DFT results

rVV10 run on LiSbS2 in Pnma (remark: without LO-TO splitting) finished: highest Γ-point phonon frequency = 425 cm⁻¹